| Crystal | Space group | Case | Theory | Remark | Result | experiment |
|---|---|---|---|---|---|---|
| NpRh$_{3}$ | No. 221 | - | r2SCAN | - | distance to the convex hull 0.0 meV atom⁻¹; energy of cohesion 5.73 eV atom⁻¹; DOS at E$_{F}$ 1.08 per eV per atom; bare electronic specific heat coefficient γ 10.20 mJ/(mol K²); volumetric mass density 13.95 g/cm³; heat of formation with spin-orbit effects included -0.581 eV atom⁻¹ | Sommerfeld coefficient = 95.2 mJ/(mol K²) (AuCu3 type) |
| AsH$_{2}$ScSr | No. 63 | - | r2SCAN | - | C$_{V}$,m at 50 K 22.0 J/(mol K); C$_{V}$,m at 100 K 49.5 J/(mol K); C$_{V}$,m at 200 K 70.5 J/(mol K); C$_{V}$,m at 298 K 84.0 J/(mol K); C$_{V}$,m at 600 K 108.0 J/(mol K); C$_{V}$,m at 1000 K 118.0 J/(mol K) | - |
| Au$_{3}$Ca$_{2}$La | No. 123 | - | r2SCAN | - | distance to the convex hull 45 meV atom⁻¹; energy of cohesion 3.89 eV atom⁻¹; DOS at E$_{F}$ 0.64 per eV per atom; bare electronic specific heat coefficient γ 9.12 mJ/(mol K²); volumetric mass density 9.09 g/cm³; heat of formation with spin-orbit effects included -0.837 eV atom⁻¹ | - |
| Al$_{20}$Cr$_{2}$La | No. 227 | - | r2SCAN | - | vibrational entropy at 50 K 30 J/(mol K); vibrational entropy at 100 K 143 J/(mol K); vibrational entropy at 200 K 393 J/(mol K); vibrational entropy at 298 K 586 J/(mol K); vibrational entropy at 600 K 964 J/(mol K); vibrational entropy at 1000 K 1251 J/(mol K) | - |
| NbNiPdTe$_{3}$ | No. 11 | - | r2SCAN+rVV10 | - | distance to the convex hull 0.0 meV atom⁻¹; energy of cohesion 4.40 eV atom⁻¹; DOS at E$_{F}$ 0.46 per eV per atom; bare electronic specific heat coefficient γ 6.48 mJ/(mol K²); volumetric mass density 7.44 g/cm³; heat of formation with spin-orbit effects included -0.454 eV atom⁻¹ | - |
| Al$_{3}$PtTiW | No. 38 | -2% uniaxial strain along [010] | PBEsol+DMFT | - | Sommerfeld coefficient γ 3.606 mJ/(mol K²) | - |
| CO$_{2}$ | No. 136 | - | r2SCAN+rVV10 | - | C$_{V}$,m at 50 K 20.7 J/(mol K); C$_{V}$,m at 100 K 34.2 J/(mol K); C$_{V}$,m at 200 K 42.9 J/(mol K); C$_{V}$,m at 298 K 48.9 J/(mol K); C$_{V}$,m at 600 K 59.4 J/(mol K); C$_{V}$,m at 1000 K 66.3 J/(mol K) | - |
| Ni5Ge | Cmmm | on the lattice of Ni5Si | PBEsol+DMFT | - | Sommerfeld coefficient γ 28.230 mJ/(mol K²) | - |
| Cu$_{3}$KS$_{2}$ | No. 12 | - | r2SCAN | - | C$_{V}$,m at 50 K 57.0 J/(mol K); C$_{V}$,m at 100 K 100.8 J/(mol K); C$_{V}$,m at 200 K 132.6 J/(mol K); C$_{V}$,m at 298 K 141.0 J/(mol K); C$_{V}$,m at 600 K 147.6 J/(mol K); C$_{V}$,m at 1000 K 148.8 J/(mol K) | - |
| BiSn$_{2}$Y | No. 123 | - | r2SCAN+rVV10 | - | distance to the convex hull 164 meV atom⁻¹; energy of cohesion 3.86 eV atom⁻¹; DOS at E$_{F}$ 0.42 per eV per atom; bare electronic specific heat coefficient γ 3.96 mJ/(mol K²); volumetric mass density 8.21 g/cm³; heat of formation with spin-orbit effects included -0.400 eV atom⁻¹ | - |
| BaLaIr | P-3m1 | - | r2SCAN+rVV10 | - | distance to the convex hull 60 meV atom⁻¹; energy of cohesion 5.13 eV atom⁻¹; DOS at E$_{F}$ 0.63 per eV per atom; bare electronic specific heat coefficient γ 4.47 mJ/(mol K²); volumetric mass density 6.74 g/cm³; heat of formation with spin-orbit effects included -0.417 eV atom⁻¹ | - |
| Ni15CuAl4 | P4/mmm | - | r2SCAN | - | distance to the convex hull 16 meV atom⁻¹; energy of cohesion 4.73 eV atom⁻¹; DOS at E$_{F}$ 0.61 per eV per atom; bare electronic specific heat coefficient γ 28.8 mJ/(mol K²); volumetric mass density 8.00 g/cm³ | - |
| MgRuIrSi | F-43m | - | r2SCAN | - | distance to the convex hull 21 meV atom⁻¹; energy of cohesion 5.51 eV atom⁻¹; DOS at E$_{F}$ 0.30 per eV per atom; bare electronic specific heat coefficient γ 2.80 mJ/(mol K²); volumetric mass density 10.87 g/cm³; heat of formation with spin-orbit effects included -0.543 eV atom⁻¹ | - |
| CuHf$_{3}$Mn$_{2}$ | No. 123 | - | r2SCAN | - | distance to the convex hull 111 meV atom⁻¹; energy of cohesion 4.97 eV atom⁻¹; DOS at E$_{F}$ 0.90 per eV per atom; bare electronic specific heat coefficient γ 12.78 mJ/(mol K²); volumetric mass density 11.17 g/cm³; heat of formation with spin-orbit effects included -0.072 eV atom⁻¹ | - |
| O$_{5}$Pr$_{2}$Ti | No. 62 | - | r2SCAN | - | vibrational entropy at 50 K 11.2 J/(mol K); vibrational entropy at 100 K 42.4 J/(mol K); vibrational entropy at 200 K 109.6 J/(mol K); vibrational entropy at 298 K 167.2 J/(mol K); vibrational entropy at 600 K 288.8 J/(mol K); vibrational entropy at 1000 K 386.4 J/(mol K) | - |
| GaLiSr | No. 139 | - | r2SCAN | - | distance to the convex hull 0.0 meV atom⁻¹; energy of cohesion 2.43 eV atom⁻¹; DOS at E$_{F}$ 0.32 per eV per atom; bare electronic specific heat coefficient γ 2.28 mJ/(mol K²); volumetric mass density 3.46 g/cm³ | - |
| Ni$_{4}$Sc$_{3}$Si$_{4}$ | No. 71 | - | r2SCAN | - | vibrational entropy at 50 K 10 J/(mol K); vibrational entropy at 100 K 58 J/(mol K); vibrational entropy at 200 K 174 J/(mol K); vibrational entropy at 298 K 264 J/(mol K); vibrational entropy at 600 K 442 J/(mol K); vibrational entropy at 1000 K 580 J/(mol K) | - |
| FO$_{3}$Re | No. 13 | - | r2SCAN+rVV10 | - | vibrational entropy at 50 K 14.0 J/(mol K); vibrational entropy at 100 K 34.0 J/(mol K); vibrational entropy at 200 K 73.5 J/(mol K); vibrational entropy at 298 K 106.0 J/(mol K); vibrational entropy at 600 K 177.5 J/(mol K); vibrational entropy at 1000 K 237.0 J/(mol K) | - |
| AlCuGeS$_{4}$ | No. 82 | - | r2SCAN | - | vibrational entropy at 50 K 17.5 J/(mol K); vibrational entropy at 100 K 56.7 J/(mol K); vibrational entropy at 200 K 130.9 J/(mol K); vibrational entropy at 298 K 187.6 J/(mol K); vibrational entropy at 600 K 301.0 J/(mol K); vibrational entropy at 1000 K 387.8 J/(mol K) | - |
| L12 Al$_{3}$Zr | - | spin-orbit: if heavy | r2SCAN with the coupling to phonons | - | r2SCAN electronic specific heat coefficient γ, including any spin-orbit correction 5.30 mJ/(mol K²) | Al3Zr (tetragonal, I4/mmm): Sommerfeld coefficient = 2.7 mJ/(mol K²) |
| Ir$_{2}$MgMo | No. 123 | - | PBEsol+DMFT | - | Sommerfeld coefficient γ 5.444 mJ/(mol K²) | - |
| GeLi$_{2}$O$_{4}$Rb$_{2}$ | No. 2 | - | r2SCAN, harmonic, at constant volume | - | constant-volume heat capacity at 298 K (r2SCAN, harmonic approximation) 175.5 J/(mol K) | - |
| ordered Sr$_{0.75}$Ca$_{0.25}$ | No. 12 | - | r2SCAN | - | distance to the convex hull 21 meV atom⁻¹; energy of cohesion 1.85 eV atom⁻¹; DOS at E$_{F}$ 1.10 per eV per atom; bare electronic specific heat coefficient γ 2.59 mJ/(mol K²); volumetric mass density 2.36 g/cm³ | - |
| KNa$_{2}$ | No. 194 | - | PBEsol | doubtful | directionally averaged linear coefficient of thermal expansion (CTE) at 300 K 56.06 ×10⁻⁶ K⁻¹; heat-capacity-weighted average of the mode Grüneisen parameters at 300 K 1.132; constant-pressure heat capacity at 300 K 79.38 J/(mol K); entropy (298.15 K) 155.94 J/(mol K) | - |